First-principles data

formula; space group; case; theory; γ [mJ/(mol K²)]
Hf₂Nb₂CN; Cmmm; on the lattice of Hf2Zr2CN; PBEsol+DMFT; 9.132